* Mo4ReS9Te [Cm], isolated sheet, 2-layer slab: r2SCAN+D3(BJ) cleavage energy 0.4 J/m²